Calculated properties

Compound; Space group; experiment; Theory; Result
rocksalt HgSe; Fm-3m; -; PBEsol; "density of states within about 0.4 eV of the Fermi level 0.441 states/eV per atom; highest zone-centre vibration of the computed cell 162.2 cm⁻¹"
aragonite-type SrCO3; -; formation enthalpy -1218 kJ/mol (strontianite, 298 K); HSEsol; formation energy -2.44 eV/atom